compound & space group & theory & magnetic moment per formula unit [μB] \\
\hline
ScZr₂As & Cmcm & r2SCAN meta-GGA & 0.00 \\